First-principles data

1. Tl3Sb2AsTe6 (space group C2/m): DFT (PBEsol) (remark: doubtful: it relaxed to a cell whose proportions differ from the given one's by over 8%) volume of the unit cell (24 atoms) 754.5 Å³, volume per atom 31.44 Å³
2. Hf2 Y1 Zr1 (space group Pmm2): SevenNet-0 (machine-learned potential) volume of the unit cell (Z = 1) 98.57 Å³, volume per atom 24.64 Å³
3. O5 Ru2 (space group Cmmm): DFT (r2SCAN) volume of the unit cell (Z = 2) 176.3 Å³
4. S1 Sc4 (space group R-3m): r2SCAN+SOC volume of the unit cell (hexagonal axes, 15 atoms) 342.4 Å³
5. half-Heusler lithium zinc phosphide: DFT (r2SCAN) volume of the unit cell (12 atoms) 186.0 Å³, volume per atom 15.50 Å³
6. Ir2 Ni1 Pd3 Si3 (space group Pm): vdW-DF-C09 volume of the unit cell 122.0 Å³, number of formula units Z 1
7. beta-lead dioxide (space group P4$_{2}$/mnm): r2SCANh volume of the unit cell (6 atoms) 83.16 Å³
8. CsCl-type RuGa: DFT (LDA) volume of the unit cell (2 atoms) 26.34 Å³, volume per atom 13.17 Å³
9. Hf3 V2 W4 (space group Immm): DFT (r2SCAN) volume of the unit cell 308.1 Å³, number of atoms in the cell 18, volume per atom 17.12 Å³
10. Au1 Ru1 Sb6 (space group C2/m): r2SCAN+rVV10 volume of the unit cell (32 atoms) 845.8 Å³
11. Cd1 S5 Zn4 (space group P3m1): r2SCAN+rVV10 volume of the unit cell 408.2 Å³, number of atoms in the cell 20, volume per atom 20.41 Å³
12. Cu2 Ge1 (space group P4/nmm): PET-OMAD-S (machine-learned potential) volume of the unit cell 80.09 Å³, number of formula units Z 2
13. cesium hexafluoroaurate (CsAuF$_{6}$) (space group R-3): r2SCAN+rVV10 volume of the unit cell (hexagonal axes, 24 atoms) 403.0 Å³
14. Er1 Si1 Ti1 (space group P4/nmm): DFT (r2SCAN) (remark: doubtful) volume of the unit cell 123.9 Å³, number of formula units Z 2, volume per atom 20.64 Å³
15. Sc1 Si4 Ti1 Zr4 (space group P4/m): r2SCAN+SOC volume of the unit cell 182.4 Å³, number of formula units Z 1, volume per atom 18.24 Å³
16. Na2SnGeF6 (space group R3m): DFT (r2SCAN) volume of the unit cell (hexagonal axes) 528.9 Å³, number of formula units Z 3, volume per atom 17.63 Å³